With r2SCAN+rVV10, we obtain for Fm-3m Au(111) on P63/mmc Ti3SiC2(0001) a work of separation of 4.30 J/m², a shortest distance across of 2.62 Å and a contact potential of 0.397 eV.

Calculations on R-3m LiPb(11-20) on R-3m Bi4Se3(0001) with r2SCAN+rVV10 yield a work of separation of 0.541 J/m², a shortest distance across of 2.57 Å and a contact potential of -1.16 eV.

With r2SCAN+rVV10, we obtain for a film of cubic CoSi(110) on cubic Cs2PbCl6(110) (remark: this method failed a lab check: work of separation) a work of separation of 0.86 J/m².

Calculations on a film of cubic GaP(100) on tetragonal Sr4P2O(001) with r2SCAN+rVV10 yield a work of separation of 1.18 J/m², a shortest distance across of 2.33 Å and an interface dipole of 1.73 eV.

Calculations on a film of orthorhombic InI(010) on defect chalcopyrite ZnAl2Se4(100) with r2SCAN+rVV10 yield a work of separation of 0.16 J/m², a shortest distance across of 3.47 Å and an interface dipole of 0.16 eV.

With r2SCAN+rVV10, we obtain for a film of hexagonal GaN(10-10) on orthorhombic Cu2CdGeS4(110) a work of separation of 0.794 J/m², a shortest distance across of 1.87 Å and an interface dipole of 0.330 eV.

Calculations on a film of cubic ZrN(100) on hexagonal ZnO(10-10) with r2SCAN+rVV10 (remark: this method failed a lab check: work of separation) yield a work of separation of 1.91 J/m².

Calculations on a film of TiO2(100) (P42/mnm) on cubic PbTe(100) with r2SCAN+rVV10 yield a work of separation of 0.444 J/m², a shortest distance across of 2.61 Å and an interface dipole of 0.398 eV.

With r2SCAN+rVV10, we obtain for Fm-3m Au(111) on Pnma Tl2BeF4(100) (remark: this method failed a lab check: work of separation) a work of separation of 0.424 J/m².

With r2SCAN+rVV10, we obtain for a film of orthorhombic Ca2Ge(100) on hexagonal BN(0001) a work of separation of 0.290 J/m², a shortest distance across of 2.99 Å and an interface dipole of 0.791 eV.

Calculations on R-3m NaLuS2(10-14) on P4/nmm SnO(001) with r2SCAN+rVV10 yield a work of separation of 0.53 J/m², a shortest distance across of 3.20 Å and an interface dipole of 0.17 eV.

Calculations on a film of tetragonal SrWO4(101) on InSe(0001) (P63/mmc) with r2SCAN+rVV10 yield a work of separation of 0.296 J/m², a shortest distance across of 3.07 Å and an interface dipole of -0.287 eV.

Calculations on the interface between Ag(111) and Zr-ended CaZrO3(010) with r2SCAN+rVV10 (remark: this method failed a lab check: a work of adhesion's change between two substrates) yield a work of separation of 0.92 J/m², a work of adhesion (at most twice the metal's surface energy) of 0.92 J/m² and a contact angle of 105 degrees.

With r2SCAN+rVV10, we obtain for a film of trigonal SrMg2N2(0001) on cubic CsHgF3(100) a work of separation of 2.34 J/m², a shortest distance across of 1.85 Å and an interface dipole of -1.27 eV.

With r2SCAN+rVV10, we obtain for a film of MAX-phase Ti2AlN(0001) on rhombohedral TlBiTe2(0001) (remark: this method failed a lab check: work of separation) a work of separation of 2.41 J/m².

With r2SCAN+rVV10, we obtain for Fm-3m Pb(111) on Fm-3m PbS(100) (remark: this method failed a lab check: work of separation) a work of separation of 0.591 J/m².

Calculations on a film of fcc Au(100) on tetragonal CaO2(001) with r2SCAN+rVV10 (remark: this method failed a lab check: work of separation) yield a work of separation of 0.632 J/m².

Calculations on a film of face-centered cubic Ag(110) on cubic CuBr(110) with r2SCAN+rVV10 (remark: this method failed a lab check: work of separation) yield a work of separation of 0.929 J/m².

With r2SCAN+rVV10, we obtain for a film of B2 ErMg(111) on X1-La2SiO5(010) (remark: this method failed a lab check: work of separation) a work of separation of 1.63 J/m².

With r2SCAN+rVV10, we obtain for R-3m Bi(01-12) on Fm-3m PbS(100) (remark: this method failed a lab check: work of separation) a work of separation of 0.48 J/m².

Calculations on a film of orthorhombic PtO2(100) on cubic CsPbCl3(110) with r2SCAN+rVV10 yield a work of separation of 1.19 J/m², a shortest distance across of 2.26 Å and an interface dipole of 1.41 eV.

With r2SCAN+rVV10, we obtain for Pt(001) on CaWO4(001) (scheelite structure) (remark: this method failed a lab check: a work of adhesion's change between two substrates) a work of separation of 0.78 J/m², a work of adhesion (at most twice the metal's surface energy) of 0.78 J/m² and a contact angle of 133 degrees.

With r2SCAN+rVV10, we obtain for a film of hexagonal BaAgSb(10-10) on cubic InAs(110) a work of separation of 0.513 J/m², a shortest distance across of 2.46 Å and an interface dipole of -0.682 eV.

With r2SCAN+rVV10, we obtain for a film of rhombohedral RbSmSe2(10-14) on orthorhombic BaBr2(001) a work of separation of 0.417 J/m², a shortest distance across of 3.07 Å and an interface dipole of -0.273 eV.

With r2SCAN+rVV10, we obtain for a film of fcc Pt(100) on monoclinic Y2GeO5(20-1) (remark: this method failed a lab check: work of separation) a work of separation of 1.40 J/m².

Calculations on a film of cubic ScPt3(110) on orthorhombic Pb3O4(100) with r2SCAN+rVV10 (remark: this method failed a lab check: work of separation) yield a work of separation of 2.14 J/m².

Calculations on Fm-3m Na2S(110) on Pnma BaBr2(100) with r2SCAN+rVV10 yield a work of separation of 0.49 J/m², a shortest distance across of 2.64 Å and an interface dipole of -1.01 eV.

With r2SCAN+rVV10, we obtain for a film of orthorhombic RuP2(010) on SiC(110) (F-43m), lattice match 4 a work of separation of 2.49 J/m², a shortest distance across of 1.78 Å and an interface dipole of 0.0405 eV.

Calculations on a film of trigonal Te(10-10) on orthorhombic RuAs2(101) with r2SCAN+rVV10 yield a work of separation of 1.65 J/m², a shortest distance across of 2.63 Å and an interface dipole of -0.254 eV.

With r2SCAN+rVV10, we obtain for a film of cubic SrTe(100) on cubic BaSe(100) a work of separation of 0.847 J/m², a shortest distance across of 3.23 Å and an interface dipole of 0.653 eV.

Calculations on Fm-3m Pt(100) on Fm-3m ErSb(100) with r2SCAN+rVV10 yield a work of separation of 3.39 J/m², a shortest distance across of 2.63 Å and a contact potential of 1.71 eV.

With r2SCAN+rVV10, we obtain for Pn-3m Cu2O(111) on Pmc21 ScAlN2(100) [wurtzite (11-20)] a work of separation of 2.01 J/m², a shortest distance across of 1.78 Å and an interface dipole of 0.00 eV.